Simulation summary

[DFT-r2SCAN] Mg3MnTe4 (space group P-4m2): magnetic moment per formula unit = 0.00 μB